Simulation summary

GaInNa$_2$Br$_4$ (P2/m); r2SCAN+rVV10; energy above the ground-state hull 90 meV atom⁻¹; cohesive energy (E$_{coh}$) 2.90 eV/atom; ρ 3.91 g/cc
In$_4$MgSc$_2$Y (R-3m); r2SCAN; hyperbolic window width 0.00 eV; mean imaginary part of the interband dielectric function from 800 to 2500 nm 39